DFT results

Compound	Space group	Functional	Magnetic moment [Bohr magnetons per atom]
VRe₄B₃	I4/mcm	r2SCAN	0.00
NaOsO₃	R3̄	r2SCAN	0.00